First-principles data

When tetragonal W$_{3}$Ti in P4/mmm, #123 is calculated with DFT-HSE06, the conventional cell volume (Z = 1) is 62.77 Å³.
When Zr2As2S in P63/mmc is calculated with DFT-PBE, the conventional cell volume (10 atoms) is 246.5 Å³.
When rhombohedral ScGaO$_{3}$ in R$\bar{3}$, #148 is calculated with MACE-MPA-0+D3(BJ) (machine-learned potential), the conventional cell volume (hexagonal axes) is 324.2 Å³ and the number of formula units Z is 6.
When orthorhombic InCaSrN in Cmcm, #63 is calculated with DFT-r2SCAN, the conventional cell volume is 390.5 Å³ and the number of formula units Z is 4.
When tetragonal NbAu$_{2}$AgTe$_{4}$ in P$\bar{4}$2m, #111 is calculated with r2SCAN+rVV10, the conventional cell volume (8 atoms) is 243.8 Å³.
We ran DFT-r2SCAN on orthorhombic Pd$_{2}$YSi in Pnma, #62 and found that its conventional cell volume (Z = 4) is 280.3 Å³.
We ran DFT-r2SCAN on monoclinic Au$_{3}$FrS$_{2}$ in C2/m, #12 and found that its conventional cell volume is 370.4 Å³ and its number of formula units Z is 2.
We ran B3LYP on clinopyroxene CrLiGe$_{2}$O$_{6}$ in P2$_{1}$/c, #14 and found that its conventional cell volume (Z = 4) is 447.6 Å³.